Computed values

Within r²SCAN, a neutral native K interstitial in RbK2LaBr6 [R3] (40-atom cell, from the pure elements) is found to have a formation enthalpy of 0.02 eV.

Within HSE06, SrYNiO4 [I4mm] is found to have a calculated spin-resolved band gap (one channel) of 3.59 eV.